AlAu2Zn (P4/mmm, #123) by GGA-PBEsol → volume of the unit cell 62.42 Å³, number of formula units Z 1, volume per atom 15.61 Å³
AlRu2Ti (P4/mmm, #123) by GGA-PBE → volume of the unit cell (4 atoms) 56.24 Å³
AuLa3Pd2 (R-3c, #167) by r²SCAN → volume of the unit cell (hexagonal axes, 36 atoms) 1020 Å³, volume per atom 28.32 Å³
Au4Rh5 (I4/mmm, #139) by PET-OMat-S (machine-learned potential) → volume of the unit cell 284.8 Å³, number of formula units Z 2
quartz-type GeO2 by GGA-PBE → volume of the unit cell 127.6 Å³, number of atoms in the cell 9
Mo3NbS6Se6W2 (P-62m, #189) by rev-vdW-DF2 → volume of the unit cell (18 atoms) 347.1 Å³, volume per atom 19.29 Å³
Br3CsHg (Pm-3m, #221) by GGA-PBEsol (remark: doubtful) → volume of the unit cell (Z = 1) 170.6 Å³
Al2N6Sc3Y (P-3m1, #164) by GGA-PBE → volume of the unit cell 131.9 Å³, number of atoms in the cell 12, volume per atom 10.99 Å³